HfIrAu in I4mm was studied in DFT-r2SCAN, where its reflectance (450 nm) equals 42 %, its reflectance (550 nm) equals 40 %, its reflectance (633 nm) equals 41 % and its reflectance (650 nm) equals 41 %. Within r²SCAN with HSE06 band edges, ZrCr2 on Si(111) (remark: this method failed its lab check) is found to have an electron barrier of 0.34 eV and a hole barrier of 0.78 eV. Hf5Fe4Zn in P4/mmm was studied in DFT-r2SCAN, where its formation energy equals -0.16 eV/atom. Ti3Cr2Ge3 in P63/mcm was studied in DFT-r2SCAN, where its mean Bader basin volume (Ti) equals 12.2 Å³, its mean Bader basin volume (Cr) equals 11.6 Å³ and its mean Bader basin volume (Ge) equals 20.3 Å³. Within DFT-r2SCAN, BaY2Ge3O10 in P21/m is found to have an energy above hull of 2 meV/atom, a cohesive energy of 5.89 eV/atom and a density of 4.93 g/cm³. Rb2LiPO4 in Cmc21 was studied in DFT-r2SCAN, where its highest polar longitudinal frequency equals 1091 cm-1. Substitutional In neighboring substitutional In (In_Si–In_Si) in diamond cubic Si in Fd-3m was studied in DFT-HSE06, where its transition level above valence band (0/-1) equals 0.79 eV and its transition level below conduction band (0/-1) equals 0.35 eV. Within DFT-HSE06, a Se self-interstitial (Se_i) in Hf2N2Se in P63/mmc (remark: further charges may be stable) is found to have a transition level above valence band (+2/0) of 0.63 eV and a transition level below conduction band (+2/0) of 0.84 eV. Within rVV10, Ga2TeSe in P-6m2 (-1.2% uniaxial strain along [11-20]) (remark: without LO-TO splitting) is found to have a highest zone-center phonon frequency of 276 cm-1. ordered MgSn0.5Si0.5As2 in I-4 was studied in r²SCAN+rVV10 and r²SCAN (remark: signs depend on the cell's orientation), where its piezoelectric strain coefficient (d14) equals -3.0 pC/N, its piezoelectric strain coefficient (d15) equals 1.0 pC/N, its piezoelectric strain coefficient (d31) equals -0.5 pC/N and its piezoelectric strain coefficient (d36) equals -3.5 pC/N. Within DFT-r2SCAN, Cu2AuAl in P4/mmm is found to have a states at the Fermi level of 0.28 per eV per atom. A random alloy of Ni1.5Rh0.5Ge in Pnma was studied in DFT-r2SCAN, where its mixing energy equals -5.6 meV/atom, its interaction parameter equals -0.044 eV per shared site, its density equals 9.57 g/cm³ and its volume above Vegard's law equals 1.2 %.